DFT results

r2SCAN+rVV10 run on SiTe (C2, no. 5) finished: energy above the convex hull = 112 meV per atom, E_coh per atom = 3.63 eV atom⁻¹, volumetric mass density = 4.19 g/cc, formation energy per atom including spin-orbit coupling = 0.036 eV atom⁻¹
r2SCAN+rVV10 run on BrH2O2Y (P2_1/m, no. 11) finished: energy above the convex hull = 0.0 meV per atom, E_coh per atom = 4.93 eV atom⁻¹, volumetric mass density = 4.49 g/cc
r2SCAN+rVV10 run on C18H13BrO2S (P2_1, no. 4) finished: energy above the convex hull = 227 meV per atom, E_coh per atom = 5.18 eV atom⁻¹, volumetric mass density = 1.73 g/cc
r2SCAN+rVV10 run on AlIn2LaS6 (C2/c, no. 15) finished: energy above the convex hull = 106 meV per atom, E_coh per atom = 4.42 eV atom⁻¹, volumetric mass density = 3.91 g/cc
r2SCAN+rVV10 run on Br2Hg (Cmc2_1, no. 36) finished: energy above the convex hull = 0.0 meV per atom, E_coh per atom = 1.78 eV atom⁻¹, volumetric mass density = 6.33 g/cc, formation energy per atom including spin-orbit coupling = -0.537 eV atom⁻¹; vs lab value: cohesive energy = 1.57 eV per atom (heats of formation), density = 6.05 g/cm³ (rhombic), formation enthalpy = -40.7 kcal/mol (298 K)
r2SCAN+rVV10 run on AuSrTe3Y (Pnma, no. 62) finished: energy above the convex hull = 8 meV per atom, E_coh per atom = 4.32 eV atom⁻¹, volumetric mass density = 6.84 g/cc, formation energy per atom including spin-orbit coupling = -1.378 eV atom⁻¹
r2SCAN run on glaserite-type LuO8Rb3V2 finished: energy above the convex hull = 0.0 meV per atom, E_coh per atom = 5.55 eV atom⁻¹, volumetric mass density = 4.58 g/cc
r2SCAN+U+rVV10 run on Cl8Fe2Na (C2/m, no. 12) finished: energy above the convex hull = 111 meV per atom, volumetric mass density = 2.22 g/cc
r2SCAN+rVV10 run on ordered InSb0.5As0.5 (I-42d, no. 122) finished: energy above the convex hull = 9 meV per atom, E_coh per atom = 3.06 eV atom⁻¹, volumetric mass density = 5.66 g/cc, formation energy per atom including spin-orbit coupling = -0.273 eV atom⁻¹
r2SCAN+rVV10 run on BiBr6Cs2Na (P2_1/c, no. 14) finished: energy above the convex hull = 5 meV per atom, E_coh per atom = 2.98 eV atom⁻¹, volumetric mass density = 4.48 g/cc, formation energy per atom including spin-orbit coupling = -1.525 eV atom⁻¹
r2SCAN+rVV10 run on C18H16O3 (P-1, no. 2) finished: energy above the convex hull = 189 meV per atom, E_coh per atom = 5.15 eV atom⁻¹, volumetric mass density = 1.38 g/cc
r2SCAN run on TlBaIO6 (P-31c) finished: energy above the convex hull = 0.0 meV per atom, E_coh per atom = 3.70 eV atom⁻¹, volumetric mass density = 6.22 g/cc, formation energy per atom including spin-orbit coupling = -1.186 eV atom⁻¹
r2SCAN+rVV10 run on C22H28MgN2O10 (P-1, no. 2) finished: energy above the convex hull = 141 meV per atom, E_coh per atom = 4.85 eV atom⁻¹, volumetric mass density = 1.45 g/cc
r2SCAN run on MgNpO6Pt (P-31c, no. 163) finished: energy above the convex hull = 41 meV per atom, E_coh per atom = 5.39 eV atom⁻¹, volumetric mass density = 8.53 g/cc, formation energy per atom including spin-orbit coupling = -2.230 eV atom⁻¹
r2SCAN run on CsPdRu2O8 (C2/m) finished: energy above the convex hull = 87 meV per atom, E_coh per atom = 4.30 eV atom⁻¹, volumetric mass density = 4.67 g/cc
r2SCAN+rVV10 run on BiCsGeI6 (P312, no. 149) finished: energy above the convex hull = 63 meV per atom, E_coh per atom = 2.48 eV atom⁻¹, volumetric mass density = 4.43 g/cc, formation energy per atom including spin-orbit coupling = -0.646 eV atom⁻¹
r2SCAN+U run on FeLiO6Tb2 (R-3, no. 148) (remark: 4f levels left out) finished: energy above the convex hull = 41 meV per atom, volumetric mass density = 7.62 g/cc, total magnetic moment without the 4f contribution = 0.00 μB per formula unit
r2SCAN run on BiF4Rb (Pmmn, no. 59) finished: energy above the convex hull = 19 meV per atom, E_coh per atom = 3.85 eV atom⁻¹, volumetric mass density = 5.64 g/cc, formation energy per atom including spin-orbit coupling = -2.658 eV atom⁻¹; vs lab value: BiF4Rb (Fm-3m): density = 6.3 g/cm³
r2SCAN run on AgScW2O8 (C2/c) finished: energy above the convex hull = 0.0 meV per atom, E_coh per atom = 6.21 eV atom⁻¹, volumetric mass density = 7.29 g/cc, formation energy per atom including spin-orbit coupling = -2.401 eV atom⁻¹
r2SCAN+U run on Ba2CeO6Pu (P2_1/c, no. 14) finished: energy above the convex hull = 0.0 meV per atom, volumetric mass density = 7.36 g/cc
r2SCAN run on KH2PO2 (C2/c) finished: energy above the convex hull = 35 meV per atom, E_coh per atom = 3.88 eV atom⁻¹, volumetric mass density = 2.05 g/cc
r2SCAN+U run on Tl3Cu2CdF9 (C2) finished: energy above the convex hull = 9 meV per atom, volumetric mass density = 7.54 g/cc, formation energy per atom including spin-orbit coupling = -2.001 eV atom⁻¹
r2SCAN run on AgAuO4Pd (Imma, no. 74) finished: energy above the convex hull = 100 meV per atom, E_coh per atom = 3.35 eV atom⁻¹, volumetric mass density = 8.45 g/cc, formation energy per atom including spin-orbit coupling = -0.253 eV atom⁻¹
r2SCAN run on F8PaRb3 (I4/mmm, no. 139) finished: energy above the convex hull = 0.0 meV per atom, E_coh per atom = 4.95 eV atom⁻¹, volumetric mass density = 4.57 g/cc, formation energy per atom including spin-orbit coupling = -3.654 eV atom⁻¹